Q: What does DFT (r2SCAN) give for vanadium(II) sulfide in P63/mmc?
A: The mean linear thermal expansion (100 K) is 4.2 ppm/K, the mean linear thermal expansion (200 K) is 8.6 ppm/K, the mean linear thermal expansion (300 K) is 10.1 ppm/K, the mean linear thermal expansion (400 K) is 10.7 ppm/K, the mean linear thermal expansion (500 K) is 11.0 ppm/K and the mean linear thermal expansion (700 K) is 11.3 ppm/K.

Task: estimate the DFT (r2SCAN) result for Sr11In7 in Fm-3m.
Answer: mean linear thermal expansion (1000 K) 17.5 ppm/K

Task: estimate the DFT (r2SCAN) result for marcasite-type ruthenium diantimonide in Pnnm.
Answer: mean linear thermal expansion (1000 K) 7.7 ppm/K and mean linear thermal expansion (1300 K) 7.8 ppm/K